Formula & Symmetry & Theory & Result \\
\hline
Cd5Se4S & Imm2, orthorhombic & r2SCAN+rVV10 & magnetic moment 0.00 μB per formula unit \\
Ba-Sr-Au compound Ba3Sr4Au2 & C2/m, monoclinic & r²SCAN & net magnetic moment 0.51 μB per formula unit \\
LiSr2La3Al2Ta2O15 & R-3c, rhombohedral & r²SCAN & magnetic moment per formula unit 0.00 μB \\
Ni2MnTeO6 & R3, rhombohedral & r2SCAN+U & magnetic moment 0.00 μB/formula unit \\